DFT results

r2SCAN run on UCo₂Si₂ (#139) finished: D_calc = 9.26 g cm⁻³, signed distance to the hull of all other phases (positive above) = -113 meV atom⁻¹, cohesion energy = 5.47 eV per atom, DOS at EF = 0.55 per eV per atom